With r²SCAN, we obtain for MgPtAg2 (P4/mmm) a colour CIELAB (L*) of 81, a colour CIELAB (a*) of 7, a colour CIELAB (b*) of 4 and a colour CIELAB (C*) of 8.